| Crystal | Symmetry | Functional | Mean distance from the Sn site to its 6 nearest neighbours [Å] |
|---|---|---|---|
| lead metastannate | C2/m | HSE06 hybrid DFT | 2.080 |